First-principles data

According to mBEEF, magnesium sesquicarbide (C2/m) has a volume of the conventional unit cell of 107.6 Å³, a number of atoms in the cell of 10 and a volume per atom of 10.76 Å³.
According to PET-OMAD-S (machine-learned potential), Ag1 Ga3 (P4/mmm) has a volume of the conventional unit cell of 69.15 Å³ and a number of atoms in the cell of 4.
At the PET-OMat-S (machine-learned potential) level, Mg3 Se1 Te2 (C2/m) shows a volume of the conventional unit cell of 593.7 Å³ and a number of formula units Z of 4.
At the PBEsol level, L21 NbRu$_2$Al shows a volume of the conventional unit cell (Z = 4) of 229.6 Å³.
According to PBEsol, As1 In4 N2 P1 (Aem2) has a volume of the conventional unit cell (32 atoms) of 649.1 Å³.
According to PET-MAD-S 1.6 (machine-learned potential), Ag3 Al5 (Pmm2) has a volume of the conventional unit cell of 130.4 Å³ and a number of atoms in the cell of 8.
According to PET-OMat-S (machine-learned potential), Co1 Fe2 Ni1 (P4/mmm) has a volume of the conventional unit cell of 45.79 Å³ and a number of atoms in the cell of 4.
At the PBEsol level, C8 Nb3 Si5 (P3m1) shows a volume of the conventional unit cell (16 atoms) of 187.5 Å³.
At the PBEsol level, ZrRhNiCu (Pmmm) shows a volume of the conventional unit cell (Z = 1) of 55.06 Å³.
According to r2SCAN, Au5 Cr1 Pd6 (Immm) has a volume of the conventional unit cell (Z = 2) of 382.3 Å³.
At the r2SCAN+D4 level, Bi6 Mo2 O15 (C2) shows a volume of the conventional unit cell (Z = 2) of 713.5 Å³.
At the PET-OMat-S (machine-learned potential) level, Mg1 N1 Sc2 Ti1 (P4/mmm) shows a volume of the conventional unit cell of 85.77 Å³ and a number of atoms in the cell of 5.
At the PBEsol level, Ta2W2CN3 (P3m1) shows a volume of the conventional unit cell (Z = 1) of 83.48 Å³.
At the r2SCAN+rVV10 level, Bi4 Pt3 Se3 (P31m) shows a volume of the conventional unit cell (10 atoms) of 275.3 Å³.
At the PBE level, HoCo2Si2 (I4/mmm) shows a volume of the conventional unit cell of 145.5 Å³ and a number of formula units Z of 2.
At the PBEsol level, Ge1 Pt1 Y2 (Amm2) shows a volume of the conventional unit cell of 175.7 Å³ and a number of atoms in the cell of 8.
At the PET-MAD-S 1.6 (machine-learned potential) level, HfZrW3Ti3Si8 (Pmm2) (remark: doubtful: it relaxed to a cell whose proportions differ from the given one's by over 8%) shows a volume of the conventional unit cell of 249.2 Å³ and a number of atoms in the cell of 16.
According to PET-OMat-S (machine-learned potential), Nb1 Ru2 (Immm) has a volume of the conventional unit cell of 92.45 Å³ and a number of atoms in the cell of 6.
According to GFN1-xTB (tight binding), As6 Ga5 In1 (Pmm2) has a volume of the conventional unit cell (Z = 1) of 290.2 Å³.
According to r2SCAN+rVV10, Cu2 K1 Nb1 Se4 (Ama2) has a volume of the conventional unit cell of 808.6 Å³ and a number of atoms in the cell of 32.
At the PET-OMat-S (machine-learned potential) level, Li1 Rh2 Zr1 (P4/mmm) shows a volume of the conventional unit cell of 61.19 Å³, a number of formula units Z of 1 and a volume per atom of 15.30 Å³.
At the SG4 level, Ge1 Rh2 Ti1 (I4/mmm) shows a volume of the conventional unit cell (8 atoms) of 111.0 Å³.
At the r2SCAN level, Ce4 N5 Th1 (I4/m) shows a volume of the conventional unit cell (Z = 2) of 334.0 Å³.
According to PBE, B2 Be1 Li1 N3 (Cm) has a volume of the conventional unit cell of 138.5 Å³, a number of atoms in the cell of 14 and a volume per atom of 9.890 Å³.
According to PBEsol+U, lanthanum hafnium oxide (C2/m) has a volume of the conventional unit cell (22 atoms) of 392.3 Å³.
At the HSE06 level, Ba6InGaO10 (I-42m) shows a volume of the conventional unit cell of 637.1 Å³ and a number of atoms in the cell of 36.
According to PET-OMat-S (machine-learned potential), C1 N1 Nb1 Zr1 (Pmm2) has a volume of the conventional unit cell of 48.81 Å³ and a number of atoms in the cell of 4.
According to r2SCAN+rVV10, NaSr2BiS4 (Imma) has a volume of the conventional unit cell (Z = 4) of 804.2 Å³ and a volume per atom of 25.13 Å³.
At the r2SCAN level, Ir1 Rh1 W2 (I4/mmm) shows a volume of the conventional unit cell of 118.0 Å³, a number of formula units Z of 2 and a volume per atom of 14.75 Å³.
According to PBEsol, TaNbSe5 (I4mm) has a volume of the conventional unit cell (Z = 2) of 544.4 Å³.
At the vdW-DF3-opt1 level, C4 Hg1 Mg1 N4 S4 (I$\bar{4}$) (remark: doubtful: it relaxed to a cell whose proportions differ from the given one's by over 8%) shows a volume of the conventional unit cell of 512.8 Å³ and a number of formula units Z of 2.
At the PBE+D4 level, ordered Cd$_{0.5}$Zn$_{0.5}$Se (R3m) shows a volume of the conventional unit cell (hexagonal axes, 12 atoms) of 309.2 Å³.